Computed values

Rh3LaSi2 (Imma, orthorhombic); r²SCAN; Drude plasma energy ħΩ_p: 2.64 eV; v_F,rms: 5.42 ×10⁵ m/s; figure of merit ρ_0λ: 39.9 ×10⁻¹⁶ Ω m²; smallest principal plasma frequency: 2.03 eV; largest principal plasma frequency: 3.34 eV; electrical resistivity times electron mean free path (ρ·λ) for transport along the best axis: 27.7 ×10⁻¹⁶ Ω m²
Bi6Ba6O17 (Immm, orthorhombic); r²SCAN; Drude plasma energy ħΩ_p: 1.80 eV; v_F,rms: 4.34 ×10⁵ m/s; figure of merit ρ_0λ: 74.9 ×10⁻¹⁶ Ω m²; smallest principal plasma frequency: 1.20 eV; largest principal plasma frequency: 2.35 eV; electrical resistivity times electron mean free path (ρ·λ) for transport along the best axis: 52.1 ×10⁻¹⁶ Ω m²
Ru5V2P (Pbam, orthorhombic); r²SCAN; Drude plasma energy ħΩ_p: 2.54 eV; v_F,rms: 3.13 ×10⁵ m/s; figure of merit ρ_0λ: 24.8 ×10⁻¹⁶ Ω m²; smallest principal plasma frequency: 2.29 eV; largest principal plasma frequency: 2.92 eV; electrical resistivity times electron mean free path (ρ·λ) for transport along the best axis: 19.7 ×10⁻¹⁶ Ω m²
GaZnCuIr (F-43m, cubic); r²SCAN; Drude plasma energy ħΩ_p: 7.61 eV; v_F,rms: 8.82 ×10⁵ m/s; figure of merit ρ_0λ: 8.20 ×10⁻¹⁶ Ω m²